formula; symmetry; system; functional; remark; defect formation enthalpy with the Fermi energy at midgap [eV]
Ca4SiN4; P21/c; Ca_i center, in the growth regime where the defect forms most readily; r2SCAN with HSE06 band edges; further charges may be stable; 2.15
Ca3Ge2As4; P21/c; O_As center, 4e site, x = 0.0, y = 0.56, z = 0.75, in the growth limit that most favours the defect; r2SCAN with HSE06 band edges; -; 1.75
Al2SiO5; Pnnm; Ti_Al center, 4e site, x = 0, y = 0, z = 0.24, in the growth limit that most favours the defect; r2SCAN with HSE06 band edges; -; 0.21
2H-WS2; P63/mmc; C_i center, in the growth regime where the defect forms most readily; r2SCAN+rVV10 with HSE06 band edges; -; 3.58
K2Ag4S3; C2/m; V_S center, 4i site at (0.03, 0, 0.78), under the growth conditions most favorable for the defect; r2SCAN with HSE06 band edges; further charges may be stable; 1.49
Cs3LiTi7O16; P1; V_Ti center, under growth conditions most conducive to the defect, on the 1a site at (0.2, 0.1, 0.62); r2SCAN with HSE06 band edges; -; 3.16
Ba5Bi2O10; Cc; N_O center, 4a position, fractional coordinates 0.32, 0.07, 0.13, equilibrated with the crystal's decomposition phases; r2SCAN with HSE06 band edges; -; 4.43
Cd2ZnSe3; Imm2; V_Zn center, in the growth regime where the defect forms most readily; r2SCAN+rVV10 with HSE06 band edges; -; 1.53